First-principles data

α-SnO (P4/nmm) by r2SCAN -> unit cell volume (Z = 2) 71.60 Å³, volume per atom 17.90 Å³
monoclinic scandium iridium vanadium oxide (Sc3IrV4O16) (#12) by r²SCAN+U -> unit cell volume (Z = 2) 613.0 Å³, volume per atom 12.77 Å³
L12 FeNi3 (#221) by EAM (force field) -> unit cell volume 41.47 Å³, number of formula units Z 1
orthorhombic PS4TlZn (#23) by r²SCAN+rVV10 -> unit cell volume 347.8 Å³, number of atoms in the cell 14